Simulation summary

Crystal & Space group & Case & measured & Method & Remark & Result \\
\hline
Pr5Sn3 & I4/mcm & - & - & r²SCAN & 4f levels left out & D(E$_{F}$) with spin-orbit interaction 0.74 per eV per atom \\
Li$_{2}$WF$_{6}$ & P-31m & neutral V$_{\mathrm{F}}$ defect, 27-atom cell, chemical potentials of the pure elements & - & rVV10 & doubtful: it includes the strain energy of another functional's geometry & ΔE$_{f}$ 6.0 eV \\
BeZn$_{5}$Te$_{6}$ & P3m1 & - & - & r²SCAN & - & frequency of the lowest Γ-point optical mode (negative values denote imaginary frequencies) 28.41 1/cm; mean high-frequency relative permittivity 7.585; static refractive index n(0) averaged over directions 2.754 \\
Co7Ga3 & C2/m & - & - & r²SCAN & - & C$_{44}$ 59.2 GPa; C$_{55}$ 107 GPa; C$_{66}$ 122 GPa; C$_{15}$ 45.4 GPa; C$_{25}$ -25.0 GPa; C$_{35}$ -17.4 GPa \\
Pt$_{3}$Pd$_{7}$ & Amm2 & - & - & PET-OMat-S (machine-learned potential) & - & Hill shear modulus 41.49 GPa; Hill Young's modulus E$_{H}$ 115.8 GPa; Poisson's ratio (Hill) 0.396; longitudinal acoustic velocity (polycrystalline average) 4.088 km/s; polycrystalline transverse sound velocity 1.698 km/s; Debye temperature (elastic) 230.1 K \\
Ca2AlVO6 & C2/m & - & - & r²SCAN & - & average volume per atom 10 Å³ per atom \\
LiAuCl$_{2}$ & R-3m & - & - & mBEEF & - & CBM effective mass 0.66 m_e \\
ScIr$_{2}$Ga & P4/mmm & - & - & r²SCAN & - & Re(ε) at 633 nm 7.1; imaginary dielectric function ε$_{2}$(633 nm) 22 \\
Ca$_{3}$SiN$_{3}$F & C2/c & - & - & r²SCAN shifted to the HSE06 gap & - & absorption threshold for vertical transitions at α = 1 μm⁻¹ 4.07 eV; calculated onset energy in excess of the band gap E$_{g}$ 0.43 eV; absorption threshold for vertical transitions at α = 10 μm⁻¹ 4.50 eV; linear absorption coefficient (direct transitions, 589 nm) 0.00 per μm; limiting efficiency of a 0.5-micrometre-thick solar cell based on the direct absorption spectrum 0.0 % \\
La$_{2}$SiN$_{3}$ & Cmce & - & - & r²SCAN & - & wavelength of the dip in reflectivity 610 nm; reflectivity at the bottom of the spectral dip 9 % \\
SrCa$_{5}$S$_{6}$ & C2/m & V$_{\mathrm{Ca}}$ defect, Wyckoff site 4g, x = 0, y = 0.33, z = 0 & - & r²SCAN with HSE06 band edges & - & free-to-bound emission linewidth at 300 K (electron capture in charge state -1) 0.40 eV \\
SrCa2Al6 & P6/mmm & - & - & r²SCAN & - & elastic shear modulus 34.6 GPa; Young's modulus (Y) 81.2 GPa; Poisson's ratio (μ) 0.17; ρ 2.51 g cm⁻³; bulk modulus (K) 31.0 GPa; universal anisotropy index (5G_V/G$_{R}$ + K$_{V}$/K$_{R}$ − 6) 3.6 \\
rocksalt SrO & - & - & band gap 6.0 eV (NaCl type, approximate) & HISS+SOC & - & calculated energy band gap 5.5 eV \\
Ba$_{20}$Ru$_{11}$IrO$_{48}$ & Pm & - & - & r²SCAN & - & site-resolved magnetic moment (Ir) -0.12 μB \\
ordered In$_{0.5}$Ga$_{0.5}$Bi & I-42d & - & - & PET-OMat-S (machine-learned potential) & - & elastic modulus C$_{44}$ 20.30 GPa; Poisson's ratio (Hill) 0.297; longitudinal acoustic velocity (polycrystalline average) 2.786 km/s; polycrystalline transverse sound velocity 1.498 km/s; Debye temperature (elastic) 149.4 K \\
SrZrRuO$_{6}$ & P-31c & - & - & r²SCAN & - & O-site V$_{zz}$ 4.93 ×10²¹ V/m²; (V$_{xx}$ − V$_{yy}$)/V$_{zz}$ at the O site 0.68; O quadrupolar coupling constant C$_{Q}$ (absolute value) 3.05 MHz; max. NQR freq. (O) 0.852 MHz \\
CdSiP$_{2}$ chalcopyrite & - & free carriers (electrons) & - & r²SCAN+SOC & - & S (300 K, doping 1e+18 cm⁻³) -367 uV/K; S (300 K, doping 1e+19 cm⁻³) -181 uV/K; S (300 K, doping 1e+20 cm⁻³) -63 uV/K; S (300 K, doping 1e+21 cm⁻³) -32 uV/K \\
fcc Ir & Fm-3m & at 600 K & - & r²SCAN & metallic, and in good metals electrons carry most of the heat; by r2SCAN, their part is 160 W/(m K) at 300 K; the lattice part leaves out scattering by electrons, so may be too high & lattice component of thermal conductivity (κ$_{l}$) 19 W m-1 K-1; lattice thermal conductivity κ$_{pure}$ of isotopically pure material 20 W m-1 K-1; κ$_{lat}$ (grain size 100 nm) 15 W m-1 K-1; phonon thermal diffusivity D$_{ph}$ 6.7 mm²/s; heat capacity at constant volume (C$_{v}$) 2.89 MJ/(m³ K); heat-capacity-weighted anharmonic linewidth-to-frequency ratio in percent 0.69 \\
Cs4Mg3H10 & Cmce & - & - & r²SCAN & - & formation energy per atom -0.3 eV/atom \\
CdBeTe$_{2}$ & Pna2$_{1}$ & evaluated at temperature T = 600 K & - & r²SCAN+rVV10 & - & heat-carrier mean free path (median) 110 nm; median v$_{g}$ (heat carriers) 1.8 km/s; median lifetime of the phonons responsible for heat conduction 43 ps \\
AgFeF$_{5}$ & C2/c & - & - & r²SCAN+U & - & Ag-site V$_{zz}$ -14.2 ×10²¹ V/m²; (V$_{xx}$ − V$_{yy}$)/V$_{zz}$ at the Ag site 0.20; Fe-site V$_{zz}$ 1.81 ×10²¹ V/m²; (V$_{xx}$ − V$_{yy}$)/V$_{zz}$ at the Fe site 0.85 \\
Bi$_{2}$GaO$_{4}$F & C2/m & - & - & PBEsol & - & m$_{h}$* (harmonic average over directions) 1.053 m_e; Hill shear modulus 39.33 GPa; Hill Young's modulus E$_{H}$ 104.5 GPa; Poisson's ratio (Hill) 0.329; longitudinal acoustic velocity (polycrystalline average) 4.098 km/s \\
Ba$_{2}$Mg$_{17}$ & R-3m & - & - & r²SCAN & - & average volume per atom 26 Å³ per atom \\
Li2TcF6 & P42/mnm & - & - & r²SCAN & - & m* of holes parallel to the (001) plane 6.0 m_e \\
film of orthorhombic BaH$_{2}$(100) on orthorhombic PbZrO$_{3}$(100) & - & - & - & r²SCAN+rVV10 & - & W$_{sep}$ 0.90 J/m2; d$_{min}$ (film–substrate) 2.11 angstrom; interface dipole barrier 0.40 eV \\
CrTiSbO6 & P42nm & - & - & PBEsol+DMFT at 600 K & - & relative DMFT spectral weight of the magnetic ions at the poorer gap edge (taken as 0 for no gap or a gap set by a wide band) 9 % \\
MoBe12 & I4/mmm & - & - & r²SCAN & - & formation energy per atom -0.1 eV/atom \\
α-quartz SiO$_{2}$ & P3$_{2}$21 & Au$_{\mathrm{i}}$ diffusion, charge state +1 & - & HSE06 & - & ΔE$_{m}$ ([0 0 1] direction) 0.28 eV \\
ScCl$_{3}$ & R-3 & - & formation enthalpy -925.7 kJ/mol & revPBE+D3 & - & formation energy per atom -2.3 eV/atom \\
VMo$_{4}$Al & C2/m & - & - & r²SCAN & - & Al quadrupolar coupling constant C$_{Q}$ (absolute value) 2.82 MHz; max. NQR freq. (Al) 0.802 MHz \\
Pb$_{2}$RhF$_{8}$ & P-1 & - & - & r²SCAN & - & 300 K effective density of valence-band states N$_{V}$ 5e+19 cm^-3; energy offset ΔE to the next same-spin valence band 0.15 eV; energy offset to the valence-band maximum of the other spin channel 0.17 eV \\
MgZr$_{2}$Rh$_{3}$ & P4/mmm & - & - & r²SCAN & - & bare conduction-electron plasma energy E$_{p}$ 4.18 eV; smallest principal value of unscreened ħω_p 2.76 eV; lowest volume plasmon energy E$_{p}$ 12.55 eV; LSPR quality factor −ε′/ε″ (λ = 633 nm) 0.02; solar energy absorption of an opaque layer 45 %; VLT (10 nm film) 34 % \\